1. Zn3Al (I4/mmm): r2SCAN+rVV10, harmonic ratio of the lowest phonon gap's upper edge to its lower (1 if there is no gap) by r2SCAN 1.26, zero-point energy by r2SCAN 26.8 meV per atom, vibrational entropy at 298 K by r2SCAN 148.8 J/(mol K)